Crystal  Space group  Theory  Remark  Result
NbOsP  No. 216  MACE-MPA-0 (machine-learned potential)  -  unit cell volume (12 atoms) 208.1 Å³
Hf10In6N  P-31m  PBEsol  -  unit cell volume (Z = 1) 340.0 Å³
Ga4Al3N7  No. 160  HSE06  -  unit cell volume (hexagonal axes) 371.2 Å³; number of atoms in the cell 42; volume per atom 8.839 Å³
YTa2N4  Cmcm  r2SCAN  -  unit cell volume (28 atoms) 326.8 Å³; volume per atom 11.67 Å³
Ba2Cr2Ti4O13  C2/m  r2SCAN+U  -  unit cell volume (Z = 2) 528.8 Å³
Zr4Pd2Bi5Sb  Fmm2  r2SCAN  -  unit cell volume 1152 Å³; number of formula units Z 4; volume per atom 24.00 Å³
HgCdSTe  R3m  revTPSS  -  unit cell volume (hexagonal axes) 368.6 Å³; number of atoms in the cell 12
SrCaBi2F10  C2  PET-MAD-S 1.6+D3(BJ) (machine-learned potential)  -  unit cell volume 383.8 Å³; number of atoms in the cell 28; volume per atom 13.71 Å³
Sc2Se2Te  No. 71  r2SCAN  -  unit cell volume (Z = 2) 270.5 Å³
CoAsO3  R3c  PBEsol  -  unit cell volume (hexagonal axes) 310.4 Å³; number of atoms in the cell 30
Rb2PtTe2  No. 71  HSEsol  -  unit cell volume (10 atoms) 340.7 Å³; volume per atom 34.07 Å³
InSb2AlN4  P-4m2  r2SCAN  -  unit cell volume 124.1 Å³; number of atoms in the cell 8
HfNbZr2Ti4As4  No. 38  OFR2  -  unit cell volume (Z = 2) 407.3 Å³
gamma-titanium aluminide  -  rev-vdW-DF2  -  unit cell volume (2 atoms) 32.19 Å³
Ba3TiS5  No. 62  r2SCAN+rVV10  -  unit cell volume 1007 Å³; number of formula units Z 4
LiLuO2  Pnma  r2SCAN  -  unit cell volume 188.5 Å³; number of formula units Z 4
PbCN2 (lead cyanamide)  No. 62  r2SCAN+rVV10  -  unit cell volume 248.3 Å³; number of atoms in the cell 16
Sc3AlN4  No. 47  PET-MAD-S 1.6 (machine-learned potential)  -  unit cell volume 84.75 Å³; number of formula units Z 1
GaAlF6  No. 155  r2SCAN  -  unit cell volume (hexagonal axes) 532.3 Å³; number of formula units Z 6; volume per atom 11.09 Å³
Zr2Rh2Pb  No. 127  r2SCAN  -  unit cell volume 191.2 Å³; number of atoms in the cell 10
CoPtNi2Si4  P21/m  PET-OMat-S (machine-learned potential)  -  unit cell volume (Z = 2) 206.3 Å³
HfAl2Mn3  No. 123  PBEsol  doubtful: it relaxed to a cell whose proportions differ from the given one's by over 8%  unit cell volume 81.23 Å³; number of atoms in the cell 6
GeCr2SiS6  No. 146  rVV10  not the ground state  unit cell volume (hexagonal axes) 587.7 Å³; number of atoms in the cell 30
NbVSe5  No. 129  r2SCAN  -  unit cell volume 399.8 Å³; number of atoms in the cell 14